DFT results

C18H22NiO14 (P-1, #2)
functional: r2SCAN+rVV10
electron effective mass: 5.00 mₑ